Sc2InAlN4 in Pm was studied in DFT (PBEsol), where its static dielectric constant κ equals 13.0. Within HSE06 hybrid DFT, monoclinic Ag2TaF8 in C2/m, no. 12 is found to have a computed energy gap for one spin direction of 5.23 eV.